DFT results

[HSE06 hybrid DFT] Cs6AgAuO2 in P-6m2, hexagonal: conventional cell volume = 421.4 Å³, number of formula units Z = 1
[rev-vdW-DF2] carborundum in P-6m2, hexagonal: conventional cell volume = 55.17 Å³, number of formula units Z = 2